First-principles data

| Formula | Symmetry | Theory | Remark | Result |
|---|---|---|---|---|
| HfPdSi (hafnium palladium silicide) | Pnma | SevenNet-l3i5+D3(BJ) (machine-learned potential) | - | unit cell volume (12 atoms) 189.6 Å³; volume per atom 15.80 Å³ |
| Ga<sub>2</sub>Hf<sub>2</sub>O<sub>7</sub> (gallium hafnium oxide) | C2/m | hybrid DFT (HSE06) | - | conventional cell volume (22 atoms) 275.3 Å³ |
| AlGa<sub>2</sub>P<sub>2</sub>As | I-4m2 | PET-OMAD-S (machine-learned potential) | - | conventional cell volume 252.6 Å³; number of formula units Z 2; volume per atom 21.05 Å³ |
| V<sub>3</sub>Ru intermetallic | Fm-3m | DFT (PBEsol) | - | volume of the unit cell 206.2 Å³; number of atoms in the cell 16 |
| LiHf3N4 | I4/mmm | DFT (r2SCAN) | - | volume of the unit cell 177.9 Å³; number of formula units Z 2 |
| PbO (lead oxide) | Pnma | rev-vdW-DF2 | - | unit-cell volume 148.4 Å³; number of formula units Z 4; volume per atom 18.55 Å³ |
| In<sub>2</sub>SeS<sub>2</sub> | Cc | DFT (r2SCAN) | - | unit cell volume 548.4 Å³; number of atoms in the cell 20 |
| BaSnHf<sub>2</sub>O<sub>6</sub> (barium tin hafnium oxide) | P4/mmm | DFT (PBEsol) | - | conventional cell volume (10 atoms) 140.4 Å³ |
| Pd<sub>3</sub>Au intermetallic | Cmmm | DFT-LDA | - | volume of the conventional unit cell 118.1 Å³; number of atoms in the cell 8 |
| SrGeO3 | Pm-3m | BLYP | - | unit cell volume 59.20 Å³; number of formula units Z 1 |
| NiCuAl2 | P4/mmm | SevenNet-0 (machine-learned potential) | doubtful: it relaxed to a cell whose proportions differ from the given one's by over 8% | cell volume (Z = 1) 51.03 Å³ |
| Ti<sub>13</sub>O<sub>15</sub> (titanium oxide) | Pm-3n | DFT (r2SCAN) | - | volume of the conventional unit cell (56 atoms) 565.6 Å³; volume per atom 10.10 Å³ |